First-principles data

With DFT (r2SCAN), we obtain for the (100) surface of tetragonal AlTiNbO6 in #102 (3 O termination above AlTiNb, from the bulk band edges) a VBM depth below vacuum of 7.87 eV.

Calculations on the (101) surface of BaAcSiO3N in Pnma with DFT (r2SCAN) yield a VBM depth below vacuum of 3.64 eV.

With r2SCAN+rVV10, we obtain for the (100) surface of tetragonal Pb4SnS5 in #87 (9.3 Å thick film) (remark: doubtful: the cells may differ in a second way, such as a distortion that only some of them made, so their differences needn't come from the stated change) a VBM depth below vacuum of 4.66 eV.

Calculations on the (110) surface of ZrPbO4 in I41/a (7.4 Å film) with SOGGA yield a VBM depth below vacuum of 6.20 eV.

With r2SCAN+rVV10, we obtain for the (001) surface of monoclinic C12H22CaO14 in #5 (H termination above O, from the bulk band edges) a VBM depth below vacuum of 6.16 eV.

Calculations on the (11-20) surface of rhombohedral ordered MgS0.5Te0.5 in #160 (8.5 Å thick film) with WC yield a VBM depth below vacuum of 5.79 eV.

With DFT (r2SCAN), we obtain for the (011) surface of orthorhombic CaF2 (F termination above F and Ca, from the bulk band edges) a VBM depth below vacuum of 8.76 eV. Measurements on CaF2 (Fm-3m) find a surface ionisation energy of 11.96 eV (printed as work function, counted from valence band top).

Calculations on the (010) surface of triclinic CaSn2F6 in #2 (F termination above SnF, from the bulk band edges) with r2SCAN+rVV10 yield a VBM depth below vacuum of 6.23 eV.

With hybrid DFT (HSE06), we obtain for the (110) surface of HgZnTe2 in I-42d (ending in Te over HgZn, from the bulk band edges) a VBM depth below vacuum of 5.43 eV.

With DFT (PBEsol), we obtain for the (100) surface of tetragonal Y4ScSb5 in #87 (4.8 Å thick film) a VBM depth below vacuum of 4.19 eV.

With DFT (r2SCAN), we obtain for the (110) surface of cubic SnPo in #216 (12.7 Å thick film) a VBM depth below vacuum of 4.71 eV.

With r2SCAN+U, we obtain for the (021) surface of monoclinic Cu2NiO4 in #15 (a half layer of O termination above a half layer of Cu, a half layer of O and O, from the bulk band edges) a VBM depth below vacuum of 6.91 eV.